- CrB-type YSi [Cmcm], (010) surface: RPBE non-dissociative NH₃ adsorption energy with the RPBE functional -0.65 eV